We ran DFT-PBEsol on orthorhombic TiCoSi (space group Pnma, orthorhombic) and found that its unit cell volume is 151.6 Å³ and its number of formula units Z is 4.
We ran DFT-r2SCAN on rhombohedral Y$_{2}$PtPd$_{3}$ (space group R$\bar{3}$m, rhombohedral) and found that its cell volume V (hexagonal axes) is 335.3 Å³ and its number of formula units Z is 3.
When tetragonal Y$_{2}$RuSi (space group P4/mmm, tetragonal) is calculated with DFT (LDA), the cell volume is 77.49 Å³ and the number of formula units Z is 1.
When hcp Pd (space group P6$_{3}$/mmc, hexagonal) is calculated with DFT-PBEsol, the unit-cell volume is 29.37 Å³ and the number of atoms in the cell is 2.
When cubic BP (space group Fm$\bar{3}$m, cubic) is calculated with MACE-MPA-0 (machine-learned potential), the volume of the unit cell is 82.05 Å³ and the number of atoms in the cell is 8.
When rocksalt NiO is calculated with DFT-PBEsol (remark: not the ground state), the unit cell volume is 69.45 Å³, the number of atoms in the cell is 8 and the volume per atom is 8.682 Å³.
We ran DFT-HSE06 on monoclinic Ag$_{2}$VO$_{2}$(PO$_{4}$) (space group C2/m, monoclinic) and found that its volume of the unit cell is 506.0 Å³ and its number of formula units Z is 4.
When arsenopyrite-type RhSb$_{2}$ is calculated with DFT-r2SCAN, the unit cell volume is 266.4 Å³, the number of atoms in the cell is 12 and the volume per atom is 22.20 Å³.
When tetragonal BaSrZrTaO$_{6}$ (space group I$\bar{4}$m2, tetragonal) is calculated with SevenNet-0 (machine-learned potential), the unit cell volume (Z = 2) is 288.9 Å³.
We ran DFT-HSE06 on orthorhombic InAl$_{3}$As$_{3}$Sb (space group Amm2, orthorhombic) and found that its conventional cell volume is 411.6 Å³, its number of atoms in the cell is 16 and its volume per atom is 25.72 Å³.
We ran r2SCAN+rVV10 on hexagonal Mo$_{3}$Te$_{5}$ (space group P6$_{3}$/mmc, hexagonal) and found that its cell volume V is 393.4 Å³ and its number of atoms in the cell is 16.
When perovskite CaHfS$_{3}$ is calculated with r2SCAN+rVV10, the unit cell volume (Z = 4) is 432.0 Å³.